| Crystal | Space group | Functional | Depth of the self-trapped electron's level [eV] | Electron self-trapping energy [eV] |
|---|---|---|---|---|
| K2U3O8(IO3)4 | P-1, triclinic | DFT-r2SCAN | 1.49 | 0.73 |